Computed values

We ran OFR2 on ZnFeNb2 [P4/mmm, #123] and found that its formation energy is 0.01 eV per atom.
We ran r²SCAN+rVV10 with HSE06 band edges on a substitutional lithium impurity at the cadmium site (LiCd) in BeCdTe2 [I-42d, #122] (in the growth environment that most promotes this defect) and found that its formation energy (EF = Eg/2) is -0.39 eV.
When GaIn8Pd3 [Pm-3m, #221] is calculated with r2SCAN, the modulus of elasticity in shear is 27.2 GPa, the elastic modulus is 72.8 GPa, the Poisson ratio is 0.34, the ρ_calc is 8.11 g/cm³, the modulus of hydrostatic compression is 75.9 GPa and the universal anisotropy factor AU is 0.06.
When InAlGa2P2Bi2 [Amm2, #38] is calculated with r²SCAN+D4 (remark: doubtful: it includes the strain energy of another functional's geometry), the formation energy is -0.13 eV per atom.
We ran r²SCAN+U on GaNiBO4 [Cmcm, #63] and found that its conduction-band density-of-states effective mass is 0.41 m_0, its effective density of states in the conduction band at 300 K is 6.5e+18 cm^-3, its energy separation to the next conduction band of the same spin is 0.47 eV, its valence-band hole effective mass is 2.1 m_0, its mdh* is 2.1 m_0 and its effective valence band density of states (300 K) is 7.4e+19 cm^-3.
We ran r2SCAN on Ni8Co [I4/mmm, #139] and found that its net spin moment is 0.87 μB/atom.
When AuZrMgLi [F-43m, #216] is calculated with revTPSS, the V/N is 17.7 Å^3/atom.
When a substitutional phosphorus impurity at the silicon site (PSi) in ekanite (ThCa2Si8O20) (in the growth environment that most promotes this defect) is calculated with r²SCAN with HSE06 band edges, the E_form at the VBM (q = +1) is -2.66 eV, the E_form at the VBM (q = 0) is 2.99 eV and the E_form at the VBM (q = -1) is 7.45 eV.
We ran r2SCAN on VCrSn [P4/nmm] and found that its V/N is 16.9 Å^3/atom.
We ran r²SCAN+rVV10 on VPuRbS4 [P21/m, #11] and found that its net spin moment is 0.86 μB/atom.
When SnB2O3F2 [P31m, #157] is calculated with r²SCAN+rVV10, the average phonon frequency of the Sn atoms is 114 cm-1, the average phonon frequency of the B atoms is 852 cm-1, the average phonon frequency of the O atoms is 578 cm-1 and the average phonon frequency of the F atoms is 370 cm-1.
We ran PBEsol on ScIn4GaN6 [C2/m] and found that its effective mass of electrons is 0.10 m_0.
We ran r²SCAN with HSE06 band edges on a tin vacancy defect (VSn) in inverse spinel zinc orthostannate [Imma, #74] (remark: further charges may be stable) and found that its transition level (3-/4-) above Ev is 2.66 eV and its transition level (3-/4-) below Ec is 0.16 eV.
When Zn2NiHf [Cmcm, #63] is calculated with r2SCAN, the calculated bandgap energy is 0.00 eV.
When Ni2TaTe2S [P21/m, #11] is calculated with r²SCAN+rVV10, the modulus of elasticity in shear is 23.2 GPa, the elastic modulus is 58.3 GPa, the Poisson ratio is 0.26, the ρ_calc is 7.66 g/cm³, the modulus of hydrostatic compression is 31.3 GPa and the universal anisotropy factor AU is 5.3.
When a-Se63.9As18Te13.1Si5 is calculated with r²SCAN+D3 (remark: a learned potential made the glass), the formation energy is -0.041 eV per atom.